DFT results

With DFT-PBEsol, we obtain for AlAu2Ca [R-3m] a ΘD (elastic) of 213.3 K.
With DFT-PBEsol, we obtain for Al3GaN3P [Amm2] a ΘD (elastic) of 675.5 K.
With DFT (r2SCAN), we obtain for Zr4HfWN6 [C2/m] a ΘD (elastic) of 421.0 K.
With DFT-PBEsol, we obtain for ScBa2O3F [P4/nmm] a ΘD (elastic) of 363.0 K.
Calculations on RuIrW2 [P4/mmm] with DFT-PBEsol yield a ΘD (elastic) of 414.0 K.
With HISS, we obtain for AgPd2Lu [P4/mmm] a ΘD (elastic) of 260.9 K.
Calculations on TaNb2Ru5 [Pbam] with DFT-PBEsol yield a ΘD (elastic) of 384.2 K.
Calculations on Y2NO [R-3m] with DFT-PBEsol yield a ΘD (elastic) of 584.9 K.
Calculations on Ta2O5 [Cmmm] (at 1.5 GPa) with DFT-PBEsol yield a ΘD (elastic) of 425.3 K.
Calculations on FeMn2 [C2/c] with DFT (r2SCAN) yield a ΘD (elastic) of 646.6 K.
When Ge (diamond structure, Fd-3m) is measured, the Debye temperature is 370 K (approximate value). With DFT-PBEsol, we obtain for Ge [Cmcm] a ΘD (elastic) of 314.9 K.
Calculations on AlGaSTe2 [Cc] with PET-OMAD-S (machine-learned potential) yield a ΘD (elastic) of 210.9 K.
Calculations on Mg2CdZn2Se5 [I-4m2] with DFT-PBEsol yield a ΘD (elastic) of 234.2 K.
Calculations on Mg2BaP2O8 [R-3] with DFT-PBEsol yield a ΘD (elastic) of 518.2 K.
With PET-OMat-S (machine-learned potential), we obtain for Nb2MoAl9 [Fmmm] a ΘD (elastic) of 588.6 K.
With SevenNet-0 (machine-learned potential), we obtain for MgSr2BaO [P4/mmm] a ΘD (elastic) of 203.9 K.